Calculated properties

At the r²SCANh level, Zn16AsSe15 (Cm) shows a net spin moment of 0.00 μB/atom.
According to DFT (PBEsol), Al-site As (As_Al) in TaCo2Al (Fm-3m) (1 in 8) has a D(E) averaged from about 0.4 eV below to about 0.4 eV above EF of 0.633 states/eV per atom, a spin polarisation in the vicinity of the Fermi level of -26.70 %, a total spin magnetic moment of the cell of 15.98 μ_B and a highest spin moment of any atom of 1.002 μ_B.
At the r²SCAN with spin–orbit coupling level, Ni2Pt5Cu2 (C2/m) shows a spin-only saturation magnetization μ₀M_s of 0.30 T.
According to HSE12, Zr2Hf4SeS (Amm2) has a D(E) averaged from about 0.4 eV below to about 0.4 eV above EF of 0.380 states/eV per atom and a ΔH_mix relative to ZrHf2S (Cmcm) and ZrHf2Se (Cmcm) of 2.848 meV per atom.
According to r2SCAN meta-GGA, the Si(111)–Ta2Si interface, with segregated Ge has an energy per unit interface area of 1.47 J/m².
According to r2SCAN meta-GGA, O 1s core-level photoemission in Ba2BiCoO6 (I4/mmm) (reference: IrO2, in space group 136) has a core-level binding energy shift due to initial-state effects of -2.36 eV.
According to r²SCAN+rVV10, Rb3Pu2TiSe6 (C2/m) has a net spin moment of 0.92 μB/atom.
According to DFT (PBEsol), NaTiSe4 (P2_1/c) (+3% biaxial strain in the (010) plane, other dimensions held) has a strain energy Es of 8.473 meV per atom and an average in-plane stress (σxx + σyy)/2 (tensile > 0) of 1.770 GPa.
In experiments on Pd (Fm-3m), the bulk modulus is 181 GPa (fcc). At the optB88-vdW level, Pd (Fm-3m) shows a B0 of 169 GPa.
According to PET-OMat-S (machine-learned potential), Zr2Ti5C3N4 (R3m) has a lowest optical phonon frequency at Γ (imaginary shown as negative) of 88.10 1/cm.
According to r2SCAN meta-GGA, Ti3GeN (Cmcm) has a line resistivity at 8 nm linewidth and 300 K (square cross-section, r2SCAN with any spin-orbit coupling correction) of 23.0 micro-ohm cm, a Drude transport lifetime τtr at T = 300 K of 14.99 fs, a ρph(77 K) from Ziman's formula (r2SCAN, with any SOC correction) of 2.61 micro-ohm cm, a plasma energy ħω_p (r2SCAN) of 3.26 eV, a relative increase in electron-phonon resistivity with temperature at 300 K in r²SCAN (spin-orbit correction included, if any) of 0.415 % per K and a ratio of worst-direction to best-direction resistivity in r2SCAN, after any SOC correction of 4.32.
According to HSE06 with spin–orbit coupling, n-type carriers in Mg2NF (I4_1/amd) has a peak thermoelectric power factor per relaxation time at 300 K of 2.3 ×10¹⁰ W/(m K² s), a peak thermoelectric power factor per relaxation time at 600 K of 6.4 ×10¹⁰ W/(m K² s) and a peak thermoelectric power factor per relaxation time at 900 K of 11 ×10¹⁰ W/(m K² s).